At the r2SCAN+U level, EuMnBi2 (space group I4/mmm, #139) shows a paramagnetic Curie–Weiss temperature of -402 K.

At the DFT (r2SCAN) level, Pd8AlSb2 (space group C2/m, #12) shows a real dielectric function ε1(633 nm) of -5.6 and an imaginary relative permittivity (2nk) at 633 nm of 20.

According to r2SCAN and r2SCAN+rVV10, Cu2MoTe4 (space group I-42m, #121) has a total (electronic + ionic) dielectric constant of 13.

According to DFT (r2SCAN), CdZnS2 (space group Pmc21) has an occupation n_4d per Cd atom of 10, an occupied Cd 4d band center relative to the valence band maximum of -7.70 eV, an occupation n_3d per Zn atom of 10, an occupied Zn 3d band center relative to the valence band maximum of -6.05 eV, an occupation n_3p per S atom of 5.2 and an occupied S 3p band center relative to the valence band maximum of -2.30 eV.

At the r2SCAN+rVV10 level, Sr5Y2O8 (space group Cmcm) shows a mean atomic volume of 16 Å³ per atom.

At the DFT (LDA) level, Cd2HgSe3 (space group I4/mmm, #139) shows a density of states within about 0.2 eV of the Fermi energy of 0.381 states/eV per atom.

According to hybrid DFT (HSE06), LaRhPoO6 (space group P312, #149) has an enthalpy of formation of -1.6 eV per atom.

At the DFT (r2SCAN) level, Cu2SiSe3 (space group Cc) shows a temperature coefficient of the valence band edge at 300 K (fixed lattice) of -0.05 meV/K, a zero-point shift ΔE_VBM without lattice expansion of 8 meV and a VB edge energy shift ΔEv at 300 K excluding lattice expansion of -9 meV.

According to r2SCAN+rVV10, AgBiP2S6 (2L) (remark: this method failed a lab check: work of separation) has a work of adhesion (Wad) of 0.306 J/m2.

At the DFT (r2SCAN) level, Na3PoF (space group Pm-3m) shows a CBM effective mass of 0.21 m0.

At the r2SCAN+rVV10 with HSE06 band edges level, Pbam Ca2SnO4(010) on Cmc21 BaZnF4(010) shows a valence-band offset (Ca2SnO4 minus BaZnF4) of 2.39 eV and a conduction-band offset (Ca2SnO4 minus BaZnF4) of -0.299 eV.

At the DFT (r2SCAN) level, SrMn3P2 (space group C2/m, #12) shows a ρλ along the worst axis of 563 ×10⁻¹⁶ Ω m².